PET-OMat-S+D3(BJ) (machine-learned potential) gives PtSeSO₈ (Cm, #8) (under biaxial strain of -1.6% in the (010) plane) a lowest optical phonon at the zone centre (negative if imaginary) of 70.05 cm⁻¹.